First-principles data

Q: What does r²SCAN give for CaNiSi2 (R-3m)?
A: The Ni 3d PDOS per atom integrated over occupied states is 8.9, the occupied Ni 3d band center relative to the Fermi level is -2.59 eV, the Si 3p PDOS per atom integrated over occupied states is 3.2 and the occupied Si 3p band center relative to the Fermi level is -3.59 eV.

Q: What does HSE give for HgSnBi2 (I-42d)?
A: The calculated E_gap is 0.00 eV.

Q: What does r²SCAN give for Al5C3N (P63/mmc) (at 300 K)?
A: The third-order anharmonic force in classically sampled thermal configurations as a percent of the harmonic force is 13, the percentage share of four-phonon interactions in the scattering of heat-conducting phonons is 4 and the wave-like tunneling share of κ_L in percent is 4.

Task: estimate the r²SCAN result for Co2PdGe2 (P4/mbm).
Answer: unscreened plasma energy of the conduction electrons 3.43 eV, lowest of the three principal unscreened plasma energies 3.02 eV, first (lowest) plasmon energy 14.55 eV, fraction of incident sunlight absorbed by an opaque specimen 49 %, VLT (10 nm film) 33 % and width of the photon-energy range with hyperbolic dispersion 0.00 eV